According to r²SCAN, Sc2FeCuCo4C2 [I4/mmm] (remark: doubtful: the cells may be in different spin or electronic states, so their differences needn't come from the stated change) has a unit cell volume of 220.7 Å³ and a number of formula units Z of 2. At the MACE-MPA-0 (machine-learned potential) level, Al8P2Bi3Sb3 [P3m1] shows a unit cell volume (Z = 1) of 457.8 Å³. According to GGA-PBEsol, FeIr2Al4 [I4/mmm] has a unit cell volume of 199.7 Å³, a number of atoms in the cell of 14 and a volume per atom of 14.26 Å³. At the r²SCAN level, YbCoGe2 [Cmcm] shows a unit cell volume of 280.2 Å³ and a number of atoms in the cell of 16. According to r2SCAN+SOC, NbW6Al [R-3m] has a unit cell volume (hexagonal axes) of 383.5 Å³ and a number of atoms in the cell of 24. According to r2SCAN+rVV10, Ti3Nb6Se [Cmcm] has a unit cell volume (Z = 4) of 694.4 Å³. At the r2SCAN+U level, BaCr2TiO6 [Cmcm] shows a unit cell volume (Z = 4) of 564.4 Å³ and a volume per atom of 14.11 Å³. According to HSE, In4NSb3 [Pmm2] has a unit cell volume (Z = 1) of 231.3 Å³. According to r²SCAN, NaNb3O8 [P2_1/m] has a unit cell volume of 380.4 Å³ and a number of atoms in the cell of 24. According to HSE, LiAgTaNbO6 [R3] has a unit cell volume (hexagonal axes) of 347.3 Å³ and a number of formula units Z of 3. At the HSE level, AuAlSe2 [I-42d] shows a unit cell volume of 387.2 Å³ and a number of atoms in the cell of 16. At the LDA+U level, Ba3TiO5 [I4/mcm] shows a unit cell volume (36 atoms) of 598.9 Å³. According to r²SCAN, Mg5IrAu2 [Pbam] has a unit cell volume (Z = 2) of 278.1 Å³. According to r²SCAN, Ca2GeP2 [Cmc21] has a unit cell volume (20 atoms) of 450.7 Å³. According to HSE, SnGe4S2Se3 [R3m] has a unit cell volume (hexagonal axes) of 700.4 Å³ and a number of formula units Z of 3. According to PET-OMat-S (machine-learned potential), Pd4In3GaSn4 [P-43m] has a unit cell volume of 269.5 Å³ and a number of formula units Z of 1.